{"formula": "TiPt12In3", "sg": "P4/mmm", "xc": "r2SCAN meta-GGA", "maximum ρλ over the transport axes [×10⁻¹⁶ Ω m²]": 19.9}
{"formula": "Sr2Zn2Bi3", "sg": "No. 63", "xc": "r2SCAN+rVV10", "electric field gradient (EFG) V_zz at zinc nuclei [×10²¹ V/m²]": -3.79, "EFG asymmetry parameter η at the Zn site": 1, "magnitude of the Zn quadrupole coupling constant [MHz]": 11.2, "highest ν_NQR(Zn) [MHz]": 2.96}
{"formula": "NbMnIr2", "sg": "No. 123", "xc": "r2SCAN meta-GGA", "Drude plasma frequency [eV]": 3.93, "v_F,rms [×10⁵ m/s]": 3.50, "resistivity–mean free path product (ρλ) [×10⁻¹⁶ Ω m²]": 12.7, "lowest plasma frequency ω_p [eV]": 3.50, "maximum plasma frequency [eV]": 4.68, "resistivity × MFP along the best axis [×10⁻¹⁶ Ω m²]": 9.57}
{"formula": "MgB12C2", "sg": "No. 15", "case": "p-type transport", "xc": "HSE06+SOC", "Seebeck coefficient (1e+18 cm⁻³ doping, 900 K) [μV/K]": 737, "Seebeck coefficient (1e+19 cm⁻³ doping, 900 K) [μV/K]": 539, "Seebeck coefficient (1e+20 cm⁻³ doping, 900 K) [μV/K]": 342, "Seebeck coefficient (1e+21 cm⁻³ doping, 900 K) [μV/K]": 161}
{"formula": "InGa3P2Bi2", "sg": "No. 6", "xc": "PET-OMat-S (machine-learned potential)", "lowest ω_opt(Γ) (< 0 if imaginary) [cm^-1]": 22.55}
{"formula": "Cu4GaGe", "sg": "No. 63", "xc": "r2SCAN meta-GGA", "magnitude of the Ge quadrupole coupling constant [MHz]": 25.1, "highest ν_NQR(Ge) [MHz]": 4.09}
{"formula": "2H-TaS2", "sg": "P63/mmc", "case": "+3% uniaxial strain along [1-100], other dimensions held", "xc": "r2SCAN+D3(BJ)", "lowest ω_opt(Γ) (< 0 if imaginary) [cm^-1]": 23.76}
{"formula": "Zr8HfTiGa2", "sg": "No. 139", "xc": "r2SCAN meta-GGA", "density of electronic states g(E) within roughly 0.4 eV on either side of the Fermi level [states/eV per atom]": 1.125, "highest Γ-point phonon frequency of the simulation cell [cm^-1]": 218.0, "mixing enthalpy with respect to P4/mmm Zr4TiGa and P4/mmm Zr4HfGa [meV per atom]": 2.128}
{"formula": "Ba3Te2O9", "sg": "R-3c", "xc": "r2SCAN shifted to the HSE06 gap", "absorption threshold for vertical transitions at α = 1 μm⁻¹ [eV]": 4.86, "theoretical onset–gap separation (E_onset − E_gap) [eV]": 0.35, "absorption threshold for vertical transitions at α = 10 μm⁻¹ [eV]": 5.55, "α_dir(589 nm) [per μm]": 0.00, "photovoltaic efficiency limit of a 0.5 μm film from direct optical transitions [%]": 0.0}
{"formula": "Er3CoSi3", "sg": "C2/m", "case": "(010) surface, ending in Er3CoSi3 over Er3CoSi3", "xc": "r2SCAN meta-GGA", "isotropic surface stress f (tensile positive) [N/m]": 1.4}
{"formula": "KZn4P3", "sg": "No. 166", "case": "Ni(Zn), Wyck. 6c, x/a = 0, y/b = 0, z/c = 0.2", "xc": "r2SCAN with HSE06 band edges", "zero-phonon line energy E_ZPL for capture of a hole by the defect with charge -2 [eV]": 0.83, "relaxation energy for hole capture in charge state -2 [eV]": 0.30, "mean phonon energy ħω for hole capture at q = -2 [meV]": 25, "HR factor S, lower limit (h⁺ capture, charge state -2)": 12.4, "classical NMP hole-capture barrier (initial charge state -2) [eV]": 0.22, "emission peak energy for radiative hole capture in charge state -2 [eV]": 0.52}
{"formula": "InGaZnO4", "sg": "No. 10", "case": "(V(Ga)–H(i)) defect complex, ordered alloy phase", "xc": "HSE06 hybrid DFT", "remark": "the host may rearrange around v_Ga–H_i(+1); shallow levels aren't counted", "maximum stable defect charge q [e]": 1}
{"formula": "AuAgCu2", "sg": "Pmmm", "case": "(110) surface, 4.4 Å film", "xc": "r2SCAN+SOC", "density of electronic states g(E) within roughly 0.2 eV on either side of the Fermi level [states/eV per atom]": 0.276}
{"formula": "La3Mg2Zn9", "sg": "No. 71", "xc": "r2SCAN meta-GGA", "mean atomic volume [A^3/atom]": 20.3}
{"formula": "ZrCuSiAs-type LaZnAsO", "case": "V(O), defect formation energy minimized over growth conditions", "xc": "r2SCAN with HSE06 band edges", "remark": "further charges may be stable", "charge-state +2 formation energy (E_F at the VB maximum) [eV]": -0.07, "charge-state +1 formation energy (E_F at the VB maximum) [eV]": 0.46}
{"formula": "KGa2VO6", "sg": "No. 15", "xc": "r2SCAN meta-GGA", "average K Bader charge [e]": 0.87, "average Ga Bader charge [e]": 2.00, "average V Bader charge [e]": 2.28, "average O Bader charge [e]": -1.19}